Computed values

According to DFT-PBEsol, Y3LaO6 (R-3, rhombohedral) has a unit cell volume (hexagonal axes) of 932.0 Å³ and a number of formula units Z of 6. According to DFT-PBEsol, LaPt2Sn (R-3m, rhombohedral) has a unit cell volume (hexagonal axes, Z = 3) of 264.0 Å³.